First-principles data

## trigonal Re5Co3H (space group P3m1, #156)
r2SCAN results
site magnetic moment (max.): 1.15 μB
Js: 0.00 T
modulus of the electron spin polarization P(EF): 0.0 %
energetic preference for ferromagnetism over the lowest-lying alternative ordering: -3 meV per magnetic atom

## BiZn16S15 (space group I-43m), no spin
r2SCAN results
average volume per atom: 20.2 A^3/atom

## tetragonal KTbSe4 (space group P4/nbm, #125)
PBE results
remark: 4f moments left out
magnetic moment per atom: 0.00 μB/atom

## KAgF2 (space group P4/mmm)
r2SCAN+rVV10 results
ΔEf: -2.03 eV per atom

## rhombohedral Y3Ni7B2 (space group R-3m, #166)
r2SCAN results
ΔEf: -0.47 eV per atom

## Tl2NiSbO5 (space group P1)
r2SCAN results
density: 7.81 g/cm3
energy relative to competing phases: 55 meV per atom
cohesive energy Ec: 3.99 eV per atom

## LiZnPS4 (space group I-4)
r2SCAN results
density: 2.57 g/cm3
energy relative to competing phases: -11 meV per atom
cohesive energy Ec: 3.40 eV per atom

## VOBr, two-dimensional (2D) nanosheet, using the TiOBr cell parameters
PBEsol results
electronic DOS in a window of about ±0.2 eV centered on the Fermi energy: 0.892 states/eV per atom
spin polarisation near the Fermi level: 99.69 %
largest atomic spin magnetic moment: 1.859 μB